* orthorhombic LaSmRh4Si4 in Cmmm: DFT-PBEsol unit cell volume (Z = 2) 336.8 Å³